ScTiNi14 (P4/mmm) / r²SCAN / formation energy: -0.2 eV per atom
RbH2PO3S (Cm) / r²SCAN / hole mass (at 10° from a): 6.7 m_e / hole mass (along b): 8.2 m_e / hole mass (at 10° from the normal to the ab plane): 12 m_e